Simulation summary

We ran r2SCAN+rVV10 on Rb$_{2}$AgCdBr$_{5}$ in Cmc2$_{1}$, #36 and found that its isochoric heat capacity (50 K) is 137.7 J/(mol K), its isochoric heat capacity (100 K) is 193.5 J/(mol K), its isochoric heat capacity (200 K) is 216.0 J/(mol K), its isochoric heat capacity (298 K) is 220.5 J/(mol K), its isochoric heat capacity (600 K) is 223.2 J/(mol K) and its isochoric heat capacity (1000 K) is 224.1 J/(mol K).
When non-crystalline (SiO$_{2}$)$_{0.697}$(Al$_{2}$O$_{3}$)$_{0.124}$(CaO)$_{0.18}$ is calculated with r2SCAN+rVV10 (remark: a learned potential made the glass), the vibrational entropy at 300 K is 1.79 k_B per atom and the zero-point energy is 96.3 meV/atom.
When ZrTiS$_{2}$ in Pmma, #51 is calculated with PBEsol+DMFT, the electronic heat capacity coefficient γ is 6.124 mJ/(mol K²).
When KLi$_{2}$P in Pmmn, #59 is calculated with r2SCAN, harmonic, at constant volume, the harmonic heat capacity at 298 K by r2SCAN is 86.8 J/(mol K).
When AuSn4 with Co on 1 of 4 Au sites and Pb on 2 of 16 Sn sites is calculated with r2SCAN meta-GGA, the volume change on forming from the elements is -1.72 %, the heat of formation is -0.0534 eV/atom and the energy above competing phases is 0.0250 eV/atom.
When Mn$_{2}$B$_{2}$Sn in Cmmm, #65 is calculated with PBEsol+DMFT, the electronic heat capacity coefficient γ is 18.190 mJ/(mol K²).
When Co$_{3}$Pt in I4/mmm, #139 (-1.5% uniaxial deformation along [001]) is calculated with PBEsol+DMFT, the electronic heat capacity coefficient γ is 57.28 mJ/(mol K²).
When antifluorite Na$_{2}$O is calculated with PET-OMAD-S (machine-learned potential), the mean linear thermal expansion coefficient at 300 K is 25.95 10⁻⁶/K, the mean Grüneisen parameter at 300 K is 1.410, the heat capacity at constant pressure at 300 K is 69.39 J/(mol K) and the entropy at 298.15 K is 76.56 J/(mol K). As measured, it has a heat capacity of 69.1 J/(mol K) (298 K) and a standard entropy of 75.1 J/(mol K) (298 K).
When MoW$_{7}$ in P4/mmm, #123 is calculated with PBEsol+DMFT, the electronic heat capacity coefficient γ is 10.024 mJ/(mol K²).
We ran r2SCAN meta-GGA on Rh$_{5}$CuZn$_{6}$ in Immm, #71 and found that its energy above hull is 0.0 meV/atom, its cohesive energy is 3.75 eV/atom, its states at Fermi level is 0.39 per eV per atom, its unenhanced Sommerfeld coefficient is 10.9 mJ/(mol K²) and its density is 10.19 g/cm³.
When BeCdSi$_{2}$As$_{4}$ in I-4, #82 is calculated with PET-OMAD-S (machine-learned potential), the lowest optical phonon at the zone centre (negative if imaginary) is 71.22 cm⁻¹, the mean linear thermal expansion coefficient at 300 K is 4.984 10⁻⁶/K, the mean Grüneisen parameter at 300 K is 0.621, the heat capacity at constant pressure at 300 K is 174.88 J/(mol K) and the entropy at 298.15 K is 226.80 J/(mol K).
We ran r2SCAN meta-GGA on Bi$_{12}$NiO$_{20}$ in I23, #197 and found that its energy above hull is 27 meV/atom, its cohesive energy is 3.92 eV/atom, its states at Fermi level is 0.06 per eV per atom, its unenhanced Sommerfeld coefficient is 5.0 mJ/(mol K²), its density is 9.09 g/cm³ and its formation energy with spin-orbit coupling is -1.070 eV/atom.
When MoVS$_{4}$ in P-6m2, #187 is calculated with PBEsol+DMFT, the electronic heat capacity coefficient γ is 12.444 mJ/(mol K²).
When CuBeAlO$_{3}$ in P3m1, #156 is calculated with r2SCAN, harmonic, the ratio of the lowest phonon gap's upper edge to its lower (1 if there is no gap) by r2SCAN is 1, the zero-point energy by r2SCAN is 90.1 meV per atom and the vibrational entropy at 298 K by r2SCAN is 76.8 J/(mol K).
We ran r2SCAN meta-GGA on LaNi$_{6}$In$_{6}$ in Immm, #71 and found that its energy above hull is 79 meV/atom, its cohesive energy is 3.79 eV/atom, its states at Fermi level is 0.59 per eV per atom, its unenhanced Sommerfeld coefficient is 18.2 mJ/(mol K²) and its density is 8.93 g/cm³.
We ran r2SCAN meta-GGA on AgSe$_{2}$ in Pnnm, #58 and found that its energy above hull is 0.0 meV/atom, its cohesive energy is 2.73 eV/atom, its states at Fermi level is 0.44 per eV per atom, its unenhanced Sommerfeld coefficient is 3.15 mJ/(mol K²) and its density is 6.26 g/cm³.